* BaSrCeZrO6 [P-1]: r²SCAN shifted to the HSE06 gap refractive index at 589 nm for light polarized at 38° to b 2.05, RI at 589 nm (35° from the c axis) 2.05, index of refraction at 27° to the a-axis for a wavelength of 589 nm 2.07
* Na$_{4}$GaCl$_{5}$ [#12]: r²SCAN hull distance 68 meV/atom, atomization energy per atom 3.17 eV per atom, density 2.42 g/cm^3
* NiO$_{2}$, 2D slab: HSE06 theoretical max. energy gap near E$_{F}$ 3.215 eV, theoretical electronic gap between occupied and empty levels 3.215 eV
* ScGa3C3 [P63/mmc]: rev-vdW-DF2 theoretical minimum vertical band gap 1.496 eV
* ZnBe$_{3}$Te$_{4}$ [#215]: r²SCAN lattice thermal conductivity along the most conductive direction at 300 K (BTE, r2SCAN) 24.18 W m-1 K-1
* Y$_{3}$Pt$_{3}$InSn$_{2}$ [#38]: r²SCAN wavelength at the reflectance minimum 480 nm, reflectance R(λ$_{dip}$) 45 %
* CePd2Si2 [I4/mmm]: r²SCAN wavelength at the reflectance minimum 420 nm, reflectance R(λ$_{dip}$) 31 %
* MnSb2 [Pnnm]: optB86b-vdW theoretical VBM–CBM gap 0.0 eV